Calculated properties

* La2ZrIr4Ge3 (P-4m2): r²SCAN unscreened Drude ħω_p 3.02 eV, lowest of the three principal unscreened plasma energies 2.32 eV, lowest bulk plasmon energy 15.32 eV, solar absorptance α<sub>s</sub> (opaque) 52 %, visible light transmittance of a 10 nm film 28 %, bandwidth of hyperbolic dispersion 0.00 eV
* orthorhombic Nb12 Sb3 Ta1 (Pmmm): r²SCAN unscreened Drude ħω_p 1.95 eV, lowest of the three principal unscreened plasma energies 1.85 eV, lowest bulk plasmon energy 20.36 eV, localised surface plasmon Q factor (−ε<sub>1</sub>/ε<sub>2</sub>) for 633 nm light 0.02, solar absorptance α<sub>s</sub> (opaque) 37 %, visible light transmittance of a 10 nm film 17 %
* orthorhombic Ge5 Pr2 Ru3 (Ibam): r²SCAN unscreened Drude ħω_p 1.52 eV, lowest of the three principal unscreened plasma energies 1.00 eV, lowest bulk plasmon energy 17.01 eV, solar absorptance α<sub>s</sub> (opaque) 51 %, visible light transmittance of a 10 nm film 26 %, bandwidth of hyperbolic dispersion 0.00 eV
* tetragonal In2 La1 Pt1 Rh1 (P4/nmm): r²SCAN unscreened Drude ħω_p 3.92 eV, lowest of the three principal unscreened plasma energies 3.20 eV, lowest bulk plasmon energy 11.81 eV, localised surface plasmon Q factor (−ε<sub>1</sub>/ε<sub>2</sub>) for 633 nm light 0.18, solar absorptance α<sub>s</sub> (opaque) 41 %, visible light transmittance of a 10 nm film 29 %